Crystal	Space group	System	experiment	Functional	Remark	Result
O-Ga glass (40 at.% Ga, balance O)	-	interstitial Mg (Mg<sub>i</sub>)	-	DFT-HSE06	this method missed its lab check; a learned potential made the glass; only 2 of 6 sites gave a value	1σ site-to-site variation in the vertical trap level above E<sub>V</sub>, charge state change 0 to +1 0.33 eV
Fe<sub>6</sub>AlSi	Cmmm	-	Fe3Al0.5Si0.5 (alloy, Fm-3m): saturation moment per atom = 1.18 μB (spontaneous magnetisation at 300 K, vibrating sample magnetometer)	DFT-r2SCAN	-	net magnetic moment μ 1.82 μB per atom
I4/mmm Pt2Si(101) on I41/amd GdVO4(110)	-	-	-	r2SCAN+rVV10	this method failed a lab check: work of separation	work of separation per unit area 0.66 J m⁻²
Ca2GeO4	Pnma	Li on Ca's site, site 4a at 0 0 0	-	DFT-HSE06	further charges may be stable	zero-phonon transition energy for electron capture by the q = 0 defect 4.43 eV; reorganisation energy λ for electron capture by a centre of charge 0 1.37 eV; avg. phonon energy (e⁻ capture at q = 0) 58 meV; lower bound on the HR factor for electron capture at charge 0 23.9; classical barrier for electron capture by multiphonon emission at a center of charge 0 1.69 eV; photoluminescence peak energy for radiative recombination of a conduction-band electron with the defect in charge state 0 3.05 eV
CaPd4In8	I4/mmm	-	-	DFT-r2SCAN	-	formation energy per atom -0.49 eV per atom
ordered Mg<sub>0.5</sub>Zn<sub>0.5</sub>S<sub>0.5</sub>Se<sub>0.5</sub>	P6<sub>3</sub>mc	-	-	M05-2X	-	calculated energy band gap 5.46 eV
Ba2ZrMoO6	I4/mmm	-	-	r2SCAN+U	-	bulk modulus K 169 GPa
Sr<sub>3</sub>Ga<sub>2</sub>Si<sub>2</sub>	Immm	-	-	DFT-r2SCAN	-	real part of the dielectric constant at a wavelength of 633 nm 11; ε″(633 nm) 13